Simulation summary

When YAuTe2 in Ima2 is calculated with r2SCAN+rVV10, the conduction-band effective mass is 0.16 m0. We ran r2SCAN meta-GGA on CsNi(CN)2Br in I4/mmm and found that its averaged Cs self-IFC is 22 N/m, its averaged Ni self-IFC is 264 N/m, its averaged C self-IFC is 724 N/m, its averaged N self-IFC is 666 N/m and its averaged Br self-IFC is 47 N/m. When Si3Se4 in Pbam is calculated with PET-MAD-S 1.6 (machine-learned potential), the volume per atom is 22.3 Å3/atom. We ran vdW-DF3-opt2 on La2GeCl2 in R-3m and found that its volume per atom is 30.2 Å3/atom.